According to DFT (r2SCAN), La2IrPdC (P4/mmm) has a total DOS at the Fermi energy calculated with SOC of 0.40 per eV per atom.
At the hybrid DFT (HSE06) level, Ba3YInS6 (R-3c) shows a calculated direct gap Eg^dir of 3.63 eV and a calculated band gap including spin-orbit coupling of 3.46 eV.